We ran r²SCAN+rVV10 on C14H9Cu2N5S2 (space group No. 2) and found that its electrons per atom (filled shells, Cu 3d) is 9.7, its band centre from the valence band top (filled shells, Cu 3d) is -1.50 eV, its electrons per atom (filled shells, C 2p) is 2.5, its band centre from the valence band top (filled shells, C 2p) is -6.11 eV, its electrons per atom (filled shells, N 2p) is 3.5 and its band centre from the valence band top (filled shells, N 2p) is -5.83 eV.

We ran r2SCAN on La3Pd2Sn4 (space group No. 12) and found that its interband ε2 (0.5 eV) is 43, its interband ε2 (0.75 eV) is 26, its interband ε2 (1 eV) is 21, its interband ε2 (1.25 eV) is 20, its interband ε2 (1.5 eV) is 19 and its interband ε2 (2 eV) is 18.

We ran HSE06 on Nb4CoNi5Al2 (space group No. 38) and found that its energy of formation is -0.22 eV per atom.

When amorphous SiO2/HfO2 with an oxide layer of 75% W and 25% Al is calculated with r2SCAN (remark: a learned potential made the glass), the threshold shift is -0.057 V, the added thickness is 3.80 Å and the energy per cation from its crystalline oxide is 0.223 eV.

When YHCl2 (space group No. 194) (+0.5% uniaxial strain along [1-100]) is calculated with r²SCAN+D3(BJ), the volume is 19.6 Å³ per atom.

When the (11-20) surface of YbMo6S8 (space group R-3) (ending in half a plane of S over half a plane of S and Mo) is calculated with r2SCAN, the outer atoms move out from slab middle (S) is 0.09 Å.

We ran r²SCAN+rVV10 on TaHS2 (space group No. 160) and found that its calculated band gap is 2.24 eV.

We ran r2SCAN on Zr3CTe (space group Cmcm) and found that its resistivity times mean free path along worst axis is 52.8 ×10⁻¹⁶ Ω m².

We ran r2SCAN on Ti interstitial migration in zircon-type HfSiO4 (q=+4) (remark: r2SCAN's barrier changed by +0.55 eV from the smaller supercell to the larger, so it may not be converged in the cell's size; this method missed its lab check) and found that its migration barrier (along [0 0 1]) is 1.17 eV.

We ran HSE06 on the Ti self-interstitial in O66.67Ti33.33 glass (mean over sites) (remark: this method failed its lab check; a learned potential made the glass; the carrier often lies away from the defect) and found that its transition level above valence band (+3/+2) is 3.56 eV, its transition level below conduction band (+3/+2) is 0.68 eV, its transition level above valence band (+2/+1) is 3.28 eV and its transition level below conduction band (+2/+1) is 0.96 eV.

When FePt2Ni (space group No. 123) (-1.5% uniaxial strain along [001]) is calculated with OFR2, the density of states within about 0.2 eV of the Fermi level is 0.778 states/eV per atom, the mean Fermi velocity is 3.627 10⁵ m/s, the spin polarisation near the Fermi level is -55.13 %, the largest spin moment on one atom is 3.194 μB, the energy relative to the unstrained cell is 1.661 meV/atom and the uniaxial stress, positive in tension is -2.469 GPa.

We ran r²SCAN+rVV10 and r²SCAN on Ba2BiInS5 (space group Cmc21) and found that its strongest infrared line is 109 cm-1, its strongest infrared line's intensity is 789 km/mol, its total infrared intensity is 3960 km/mol and its highest polar longitudinal frequency is 347 cm-1.